Computed values

r2SCAN predicts that Zr5AlPb3 (P6_3/mcm) has a plasma frequency of 2.58 eV, a rms Fermi velocity of 2.93 ×10⁵ m/s, a resistivity times mean free path of 24.3 ×10⁻¹⁶ Ω m², a lowest plasma frequency of 1.86 eV, a highest plasma frequency of 3.60 eV and a resistivity times mean free path along best axis of 13.8 ×10⁻¹⁶ Ω m².
r2SCAN predicts that Cs2Hg5 (C2/m) has a plasma frequency of 2.68 eV, a rms Fermi velocity of 4.94 ×10⁵ m/s, a resistivity times mean free path of 36.3 ×10⁻¹⁶ Ω m², a lowest plasma frequency of 2.25 eV, a highest plasma frequency of 3.32 eV and a resistivity times mean free path along best axis of 25.1 ×10⁻¹⁶ Ω m².
r2SCAN predicts that W3Cr2 (P4/mmm) has a plasma frequency of 4.91 eV, a rms Fermi velocity of 5.53 ×10⁵ m/s, a resistivity times mean free path of 12.1 ×10⁻¹⁶ Ω m², a lowest plasma frequency of 4.51 eV, a highest plasma frequency of 5.10 eV and a resistivity times mean free path along best axis of 11.3 ×10⁻¹⁶ Ω m².
r2SCAN predicts that Y6Pd2Ag (Immm) has a plasma frequency of 1.34 eV, a rms Fermi velocity of 1.34 ×10⁵ m/s, a resistivity times mean free path of 41.7 ×10⁻¹⁶ Ω m², a lowest plasma frequency of 1.13 eV, a highest plasma frequency of 1.63 eV and a resistivity times mean free path along best axis of 30.9 ×10⁻¹⁶ Ω m².
r2SCAN predicts that Nb2Co3Ir (P6_3/mmc) has a plasma frequency of 2.11 eV, a rms Fermi velocity of 1.39 ×10⁵ m/s, a resistivity times mean free path of 17.0 ×10⁻¹⁶ Ω m², a lowest plasma frequency of 1.99 eV, a highest plasma frequency of 2.35 eV and a resistivity times mean free path along best axis of 14.0 ×10⁻¹⁶ Ω m².
r2SCAN gives PdAg (C2/m) a plasma frequency of 5.49 eV, a rms Fermi velocity of 7.52 ×10⁵ m/s, a resistivity times mean free path of 13.3 ×10⁻¹⁶ Ω m², a lowest plasma frequency of 4.78 eV, a highest plasma frequency of 6.00 eV and a resistivity times mean free path along best axis of 10.8 ×10⁻¹⁶ Ω m².
r2SCAN predicts that SrRhGeN (P4/nmm) has a plasma frequency of 1.97 eV, a rms Fermi velocity of 4.64 ×10⁵ m/s, a resistivity times mean free path of 64.5 ×10⁻¹⁶ Ω m², a lowest plasma frequency of 1.21 eV, a highest plasma frequency of 2.25 eV and a resistivity times mean free path along best axis of 52.0 ×10⁻¹⁶ Ω m².
r2SCAN gives CoSn3 (P21/m) a plasma frequency of 3.81 eV, a rms Fermi velocity of 5.94 ×10⁵ m/s, a resistivity times mean free path of 25.0 ×10⁻¹⁶ Ω m², a lowest plasma frequency of 3.18 eV, a highest plasma frequency of 4.19 eV and a resistivity times mean free path along best axis of 22.2 ×10⁻¹⁶ Ω m².
r2SCAN predicts that Ca2Rh2Si (C2/c) has a plasma frequency of 2.79 eV, a rms Fermi velocity of 3.38 ×10⁵ m/s, a resistivity times mean free path of 23.6 ×10⁻¹⁶ Ω m², a lowest plasma frequency of 1.71 eV, a highest plasma frequency of 3.78 eV and a resistivity times mean free path along best axis of 13.9 ×10⁻¹⁶ Ω m².
r2SCAN gives ordered Ga0.6Al0.4 (P-1) a plasma frequency of 9.92 eV, a rms Fermi velocity of 13.3 ×10⁵ m/s, a resistivity times mean free path of 6.97 ×10⁻¹⁶ Ω m², a lowest plasma frequency of 9.08 eV, a highest plasma frequency of 10.69 eV and a resistivity times mean free path along best axis of 6.20 ×10⁻¹⁶ Ω m².
r2SCAN predicts that SrRh2Ga3 (Cmcm) has a plasma frequency of 3.60 eV, a rms Fermi velocity of 5.02 ×10⁵ m/s, a resistivity times mean free path of 20.4 ×10⁻¹⁶ Ω m², a lowest plasma frequency of 3.26 eV, a highest plasma frequency of 3.92 eV and a resistivity times mean free path along best axis of 17.6 ×10⁻¹⁶ Ω m².
r2SCAN gives HoCoGa (Pnma) a plasma frequency of 2.37 eV, a rms Fermi velocity of 2.51 ×10⁵ m/s, a resistivity times mean free path of 23.9 ×10⁻¹⁶ Ω m², a lowest plasma frequency of 1.82 eV, a highest plasma frequency of 2.84 eV and a resistivity times mean free path along best axis of 17.5 ×10⁻¹⁶ Ω m².
r2SCAN predicts that ScHfNiCu (F-43m) has a plasma frequency of 4.18 eV, a rms Fermi velocity of 4.25 ×10⁵ m/s and a resistivity times mean free path of 12.5 ×10⁻¹⁶ Ω m².
r2SCAN predicts that Na2AuZn3 (R-3m) has a plasma frequency of 6.52 eV, a rms Fermi velocity of 8.32 ×10⁵ m/s, a resistivity times mean free path of 10.6 ×10⁻¹⁶ Ω m², a lowest plasma frequency of 6.34 eV, a highest plasma frequency of 6.60 eV and a resistivity times mean free path along best axis of 10.3 ×10⁻¹⁶ Ω m².
r2SCAN gives La2MgAg3Al4 (P-4m2) a plasma frequency of 4.39 eV, a rms Fermi velocity of 5.65 ×10⁵ m/s, a resistivity times mean free path of 15.2 ×10⁻¹⁶ Ω m², a lowest plasma frequency of 3.59 eV, a highest plasma frequency of 4.74 eV and a resistivity times mean free path along best axis of 13.2 ×10⁻¹⁶ Ω m².
r2SCAN predicts that BaCuZn (P63/mmc) has a plasma frequency of 4.88 eV, a rms Fermi velocity of 6.19 ×10⁵ m/s, a resistivity times mean free path of 13.8 ×10⁻¹⁶ Ω m², a lowest plasma frequency of 4.15 eV, a highest plasma frequency of 5.21 eV and a resistivity times mean free path along best axis of 13.1 ×10⁻¹⁶ Ω m².
r2SCAN predicts that HfZr5Ga3 (P6_3/mcm) has a plasma frequency of 3.83 eV, a rms Fermi velocity of 3.52 ×10⁵ m/s, a resistivity times mean free path of 12.8 ×10⁻¹⁶ Ω m², a lowest plasma frequency of 2.91 eV, a highest plasma frequency of 5.20 eV and a resistivity times mean free path along best axis of 7.31 ×10⁻¹⁶ Ω m².
r2SCAN gives CaYAuGa (P4mm) a plasma frequency of 4.18 eV, a rms Fermi velocity of 5.90 ×10⁵ m/s, a resistivity times mean free path of 17.0 ×10⁻¹⁶ Ω m², a lowest plasma frequency of 3.33 eV, a highest plasma frequency of 4.55 eV and a resistivity times mean free path along best axis of 14.5 ×10⁻¹⁶ Ω m².
r2SCAN predicts that Ni2RhIr (I-4m2) has a plasma frequency of 3.92 eV, a rms Fermi velocity of 2.52 ×10⁵ m/s, a resistivity times mean free path of 9.07 ×10⁻¹⁶ Ω m², a lowest plasma frequency of 3.14 eV, a highest plasma frequency of 4.25 eV and a resistivity times mean free path along best axis of 7.97 ×10⁻¹⁶ Ω m².
r2SCAN predicts that AgMnCr4S8 (F-43m) has a plasma frequency of 1.52 eV, a rms Fermi velocity of 2.14 ×10⁵ m/s, a resistivity times mean free path of 48.6 ×10⁻¹⁶ Ω m² and a spin polarisation of current of 100 %.
r2SCAN gives BaAu2Zn5 (Immm) a plasma frequency of 5.37 eV, a rms Fermi velocity of 7.31 ×10⁵ m/s, a resistivity times mean free path of 13.3 ×10⁻¹⁶ Ω m², a lowest plasma frequency of 4.74 eV, a highest plasma frequency of 6.00 eV and a resistivity times mean free path along best axis of 10.4 ×10⁻¹⁶ Ω m².
r2SCAN predicts that Sc3ZrAl8 (P3m1) has a plasma frequency of 2.99 eV, a rms Fermi velocity of 3.39 ×10⁵ m/s, a resistivity times mean free path of 20.3 ×10⁻¹⁶ Ω m², a lowest plasma frequency of 2.57 eV, a highest plasma frequency of 3.18 eV and a resistivity times mean free path along best axis of 17.3 ×10⁻¹⁶ Ω m².
r2SCAN predicts that ScCoNiP2 (I-4m2) has a plasma frequency of 2.08 eV, a rms Fermi velocity of 2.11 ×10⁵ m/s, a resistivity times mean free path of 33.1 ×10⁻¹⁶ Ω m², a lowest plasma frequency of 1.77 eV, a highest plasma frequency of 2.59 eV and a resistivity times mean free path along best axis of 25.7 ×10⁻¹⁶ Ω m².
r2SCAN gives Os2MnAl (Fm-3m) a plasma frequency of 2.94 eV, a rms Fermi velocity of 3.45 ×10⁵ m/s and a resistivity times mean free path of 21.1 ×10⁻¹⁶ Ω m².